Ag3ReCl2F6 (space group C2/m, monoclinic) / r2SCAN meta-GGA / largest spin moment within a sphere 0.95 μB
Mn3Pt4Ga (space group I4/mmm) / r2SCAN meta-GGA / largest spin moment within a sphere 4.07 μB